Compound; Symmetry; Method; Remark; Result
Ba3Cu2O5; P4/mmm; DFT (r2SCAN); -; magnetic moment 0.00 μB/formula unit
TiNbV; Fmm2; DFT (r2SCAN); -; total spin moment 0.00 μB/formula unit
Fe7NiB4; Amm2; DFT (r2SCAN); another spin order may be lower; magnetic moment per formula unit 16.23 μB
manganese disulphide; P4_2/mnm; hybrid DFT (HSE06); -; total magnetic moment 0.00 μB/formula unit
MnGaNbO5; C2/c; DFT (r2SCAN); -; total magnetic moment per formula unit 0.00 μ_B
CaCoBH; P4/nmm; DFT (r2SCAN); -; total spin moment 0.00 μB per formula unit
Hf5TaMo4Re2; Amm2; DFT (r2SCAN); -; total magnetic moment 0.00 μB per formula unit
Lu3Sb5O12; I-43m; DFT (r2SCAN); -; magnetic moment 0.00 μB/formula unit
plutonium(III) oxysulfide; P-3m1; TASK; other calculations of this phase find no net moment; net magnetic moment 10.0 μB/formula unit
Mn4Rh2GaSi; P-4m2; DFT (r2SCAN); -; magnetic moment 0.95 μB per formula unit
Sr2Cu2CoO7; P1; r²SCAN+U; -; total spin moment 3.25 μB per formula unit
Ag8Mn7HfF48; P-1; r²SCAN+U; -; magnetic moment per formula unit 13.00 μB